Calculated properties

compound; space group; functional; result
Fe₅Ti₃; P4/mmm; DFT-r2SCAN; "unscreened plasma energy of free electrons 4.35 eV; least unscreened plasma energy over polarisations 4.13 eV; lowest plasmon 9.63 eV; sunlight absorbed by an opaque piece 44 %; daylight through a 10 nm film 25 %; width of hyperbolic range 0.00 eV"
AuHf₂Mn; P4/mmm; DFT-r2SCAN; "unscreened plasma energy of free electrons 4.03 eV; least unscreened plasma energy over polarisations 1.75 eV; lowest plasmon 14.23 eV; plasmonic quality −ε1/ε2 at 633 nm 0.31; sunlight absorbed by an opaque piece 41 %; daylight through a 10 nm film 37 %"
ZrTi2In; P4/mmm; DFT-r2SCAN; "unscreened plasma energy of free electrons 2.40 eV; least unscreened plasma energy over polarisations 2.09 eV; lowest plasmon 14.36 eV; sunlight absorbed by an opaque piece 43 %; daylight through a 10 nm film 21 %; width of hyperbolic range 0.00 eV"
Ni₅Si₂; C2/c; DFT-r2SCAN; "unscreened plasma energy of free electrons 3.78 eV; least unscreened plasma energy over polarisations 3.27 eV; lowest plasmon 19.47 eV; plasmonic quality −ε1/ε2 at 633 nm 0.30; sunlight absorbed by an opaque piece 40 %; daylight through a 10 nm film 32 %"
Ir₉Nb₂Ti; P4/mmm; DFT-r2SCAN; "unscreened plasma energy of free electrons 5.37 eV; least unscreened plasma energy over polarisations 5.15 eV; sunlight absorbed by an opaque piece 39 %; daylight through a 10 nm film 9 %; width of hyperbolic range 0.00 eV; mean interband ε2 from 800 to 2500 nm 30"
L21 Au₂InY; -; DFT-r2SCAN; "unscreened plasma energy of free electrons 6.39 eV; lowest plasmon 12.13 eV; plasmonic quality −ε1/ε2 at 633 nm 1.6; sunlight absorbed by an opaque piece 28 %; daylight through a 10 nm film 38 %; mean interband ε2 from 800 to 2500 nm 40"
IrO₆Sr₂Y; Fm3̄m; DFT-r2SCAN; "unscreened plasma energy of free electrons 2.08 eV; lowest plasmon 1.07 eV; width of clear window above plasmon 1.37 eV; sunlight absorbed by an opaque piece 78 %; daylight through a 10 nm film 87 %; mean interband ε2 from 800 to 2500 nm 0.30"
AuNi₅Zn₄; P4/mmm; DFT-r2SCAN; "unscreened plasma energy of free electrons 5.30 eV; least unscreened plasma energy over polarisations 4.75 eV; lowest plasmon 12.89 eV; plasmonic quality −ε1/ε2 at 633 nm 0.55; sunlight absorbed by an opaque piece 36 %; daylight through a 10 nm film 34 %"
CaPd2As2; I4/mmm; DFT-r2SCAN; "unscreened plasma energy of free electrons 4.95 eV; least unscreened plasma energy over polarisations 4.40 eV; lowest plasmon 13.97 eV; plasmonic quality −ε1/ε2 at 633 nm 0.05; sunlight absorbed by an opaque piece 48 %"
MoN₂Y; Pnma; DFT-r2SCAN; "unscreened plasma energy of free electrons 1.91 eV; least unscreened plasma energy over polarisations 1.63 eV; lowest plasmon 14.41 eV; sunlight absorbed by an opaque piece 60 %; daylight through a 10 nm film 37 %; width of hyperbolic range 0.00 eV"
BaPtSnZn₂; I4mm; DFT-r2SCAN; "unscreened plasma energy of free electrons 4.17 eV; least unscreened plasma energy over polarisations 4.11 eV; lowest plasmon 11.22 eV; plasmonic quality −ε1/ε2 at 633 nm 0.28; sunlight absorbed by an opaque piece 39 %; daylight through a 10 nm film 22 %"
MgPt₂Zn₆; C2/m; DFT-r2SCAN; "unscreened plasma energy of free electrons 6.48 eV; least unscreened plasma energy over polarisations 5.70 eV; lowest plasmon 14.86 eV; plasmonic quality −ε1/ε2 at 633 nm 0.41; sunlight absorbed by an opaque piece 31 %; daylight through a 10 nm film 23 %"
Al₄GePd; I4₁/amd; DFT-r2SCAN; "unscreened plasma energy of free electrons 3.97 eV; lowest plasmon 16.04 eV; sunlight absorbed by an opaque piece 43 %; daylight through a 10 nm film 11 %; width of hyperbolic range 0.00 eV; mean interband ε2 from 800 to 2500 nm 17"
Ir₂NbW; Pmmm; DFT-r2SCAN; "unscreened plasma energy of free electrons 7.60 eV; least unscreened plasma energy over polarisations 7.38 eV; lowest plasmon 13.77 eV; sunlight absorbed by an opaque piece 37 %; daylight through a 10 nm film 13 %; width of hyperbolic range 0.00 eV"
Ir₂SbY₅; I4/mcm; DFT-r2SCAN; "unscreened plasma energy of free electrons 2.30 eV; least unscreened plasma energy over polarisations 2.24 eV; lowest plasmon 13.13 eV; sunlight absorbed by an opaque piece 48 %; daylight through a 10 nm film 30 %; width of hyperbolic range 0.00 eV"
BaCu₂GeSn; P4/nmm; DFT-r2SCAN; "unscreened plasma energy of free electrons 5.13 eV; least unscreened plasma energy over polarisations 4.02 eV; lowest plasmon 12.30 eV; plasmonic quality −ε1/ε2 at 633 nm 0.47; sunlight absorbed by an opaque piece 42 %; daylight through a 10 nm film 45 %"